Sc3RuSi3 in Pnma, neutral Si vacancy, site 4c at 0.34 0.25 0.75, Si-rich
functional: r²SCAN
formation energy before geometry optimization: 3.11 eV
ΔM_net: 0.0 Bohr magnetons

O₆RhSr₄ in R3̄c, rhombohedral, neutral missing O atom, O-rich
functional: r²SCAN
formation energy before geometry optimization: 4.21 eV
ΔM_net: -2 Bohr magnetons

In4P6N12S in Cm, neutral In vacancy, site 2a at 0 0 0, In-rich
functional: r²SCAN
formation energy before geometry optimization: -0.22 eV
ΔM_net: 1 Bohr magnetons

O₇Ru₂Tb₂ pyrochlore, neutral missing Tb atom, Tb-rich
functional: r²SCAN
formation energy before geometry optimization: 11.75 eV
ΔM_tot (excluding 4f moments): 2.9 Bohr magnetons